Simulation summary

| Crystal | Symmetry | Case | Theory | Calculated band gap [eV] |
|---|---|---|---|---|
| Mg2Si3Te6S2 | C2 | - | HSE06 | 2.3 |
| ZnLaPt | P4/nmm | - | HSEsol+SOC | 0.0 |
| LiZn2Ga | Pmmn | - | r2SCAN | 0.0 |
| MnCoNiGa | F-43m | - | r2SCAN | 0.0 |
| monoclinic TbHO2(010) slab | - | d_slab = 3.6 Å | HSEsol | 3.7 |
| C6H12AgN2O8 | P-1 | -2.4% (001) biaxial strain | HSE06+D3(BJ) | 0.0 |
| ordered AuIn0.5Al0.5SSe | C2 | - | M06-2X | 4.9 |
| ordered Ta1.5Nb0.5WRu | Pmm2 | - | OFR2 | 0.0 |
| scheelite-type BaWO4 | - | +3% biaxial (001) strain at constant perpendicular cell length | HSE06 | 6.3 |
| FeSi4As2P2 | P1 | - | HSE12 | 2.0 |
| Ni14IrCu | Amm2 | - | HSE06 | 0.0 |
| cubic perovskite SrNbO3 | Pm-3m | at 10 GPa | HSE06 | 0.0 |
| Ca2PtRhSi2 | P21/m | - | r2SCAN | 0.0 |
| CaGeTe2 | R-3m | - | r²SCAN+rVV10 | 1.8 |
| SrAsPN4 | Cc | - | r²SCAN50+SOC | 7.4 |
| Be2B2O5 | Cmc21 | - | DD-r²SCANH | 11.7 |